Calculated properties

PBE gives hexagonal CsTaSe3 in #186 a cell volume (10 atoms) of 327.1 Å³ and a volume per atom of 32.71 Å³.
r²SCAN+SOC gives rhombohedral AlMo in #166 a volume of the conventional unit cell (hexagonal axes) of 92.72 Å³ and a number of atoms in the cell of 6.
r²SCAN+rVV10 gives monoclinic BeB5Se in #12 a unit cell volume of 272.2 Å³, a number of formula units Z of 4 and a volume per atom of 9.720 Å³.
PBE+D3(BJ) gives trigonal tellurium in #152 a cell volume V (3 atoms) of 96.12 Å³.